First-principles data

Formula & Space group & Method & Result \\
\hline
CsRb2Ga6Ge7As4 & F-43m & r2SCAN+rVV10 & unit cell volume 3834 Å³; number of atoms in the cell 160; volume per atom 23.96 Å³ \\
Bi$_{3}$TeI$_{3}$F$_{4}$ & #156 & r2SCAN+rVV10 & unit cell volume (Z = 1) 307.3 Å³ \\
MgCo$_{6}$P$_{4}$ & #187 & DFT-LDA & unit cell volume 118.8 Å³; number of formula units Z 1 \\
scheelite LiLuF$_{4}$ & - & SCAN & unit cell volume 272.9 Å³; number of formula units Z 4; volume per atom 11.37 Å³ \\
BaNbO$_{2}$F$_{3}$ & #129 & r2SCAN+rVV10 & unit cell volume 192.4 Å³; number of formula units Z 2; volume per atom 13.74 Å³ \\
WTi2VO8 & Cmm2 & r2SCAN meta-GGA & unit cell volume (24 atoms) 256.1 Å³ \\
Cu8OsSi3Se12 & P1 & r2SCANh & unit cell volume (Z = 1) 497.0 Å³ \\
TaTi$_{4}$WRu$_{6}$ & #44 & HSE06 hybrid DFT & unit cell volume 348.8 Å³; number of formula units Z 2 \\
AgMo6Se2S6 & R-3 & r2SCAN meta-GGA & unit cell volume (hexagonal axes, Z = 3) 846.9 Å³ \\
NaMnF$_{5}$ & #12 & r2SCAN+U & unit cell volume 188.4 Å³; number of atoms in the cell 14 \\
K$_{2}$PtI$_{4}$Cl$_{2}$ & #139 & r2SCAN+rVV10 & unit cell volume (18 atoms) 605.7 Å³ \\
Y$_{4}$PN$_{3}$ & #221 & DFT (PBE) & unit cell volume (Z = 1) 135.4 Å³ \\
K$_{2}$TaNbO$_{6}$ & #99 & DFT (PBE) & unit cell volume (10 atoms) 132.3 Å³ \\
Zr6O2N & Pnnm & r2SCAN meta-GGA & unit cell volume 288.2 Å³; number of formula units Z 2; volume per atom 16.01 Å³ \\
BaSrW$_{2}$O$_{8}$ & #82 & r2SCAN meta-GGA & unit cell volume 379.5 Å³; number of formula units Z 2 \\
Y$_{3}$Se$_{2}$S & #71 & r2SCAN meta-GGA & unit cell volume 275.8 Å³; number of formula units Z 2 \\
La$_{2}$Zn$_{7}$Ge & #115 & r2SCAN meta-GGA & unit cell volume (10 atoms) 193.5 Å³ \\
Zn$_{4}$Al$_{3}$InN$_{4}$O$_{4}$ & #1 & MACE-MPA-0 (machine-learned potential) & unit cell volume (16 atoms) 192.6 Å³ \\
Na3NdO3 & Imma & r2SCAN meta-GGA & unit cell volume 443.0 Å³; number of atoms in the cell 28 \\
monazite-type SrSeO$_{4}$ & - & r2SCAN meta-GGA & unit cell volume 349.6 Å³; number of formula units Z 4 \\
GdPd & #63 & PBE+D3 & unit cell volume (Z = 4) 177.4 Å³ \\
SrPt2Ga & R-3m & DFT (PBEsol) & unit cell volume (hexagonal axes) 259.7 Å³; number of atoms in the cell 12; volume per atom 21.64 Å³ \\
Na2DyCl5 & P21/c & r2SCAN+rVV10 & unit cell volume (Z = 4) 848.0 Å³; volume per atom 26.50 Å³ \\
VTi$_{3}$Si$_{2}$Ge$_{2}$ & #6 & r2SCAN+D3(BJ) & unit cell volume (Z = 1) 117.3 Å³; volume per atom 14.66 Å³ \\